Simulation summary

At the r2SCAN level, Pt8Zn4Si3Ge (space group Cm, monoclinic) shows a mean distance from Si to its 6 nearest neighbours of 2.432 Å and a mean distance from Ge to its 6 nearest neighbours of 2.511 Å.